La5AuSn3 (P63/mcm) by DFT-r2SCAN → tin site moment -0.06 μB